Computed values

1. Cu2InTe3 (Cc): r²SCAN+rVV10 volume of the unit cell 668.2 Å³, number of atoms in the cell 24
2. intermetallic ScPdNi₄ (F4̄3m): r²SCAN volume of the unit cell 301.6 Å³, number of formula units Z 4
3. HfNCl (R-3m): r²SCAN+D4 volume of the unit cell (hexagonal axes, Z = 6) 309.4 Å³
4. HfO2 (Pca21): PET-OMAD-S+D3(BJ) (machine-learned potential) volume of the unit cell (12 atoms) 129.0 Å³
5. Y₂CoPtC (yttrium cobalt platinum carbide) (P4/mmm): PBEsol volume of the unit cell 85.36 Å³, number of formula units Z 1
6. AgIn5Po8 (P-42m): r²SCAN+rVV10 volume of the unit cell 528.4 Å³, number of formula units Z 1
7. rock-salt MgSe: LDA volume of the unit cell 156.4 Å³, number of formula units Z 4
8. Ag₂AuF₆ (silver gold fluoride) (P4₂/m): r²SCAN volume of the unit cell (18 atoms) 305.8 Å³, volume per atom 16.99 Å³
9. GeO₂ (Ima2): PBEsol volume of the unit cell 461.0 Å³, number of atoms in the cell 24
10. BaLaAlTiO₆ (F4̄3m): HSE06 volume of the unit cell 468.0 Å³, number of formula units Z 4
11. TaAsSe (Pbcm): HISS volume of the unit cell (12 atoms) 226.4 Å³
12. SrMgCr(PO₄)₂ (P1̄): r²SCAN+U volume of the unit cell (26 atoms) 308.6 Å³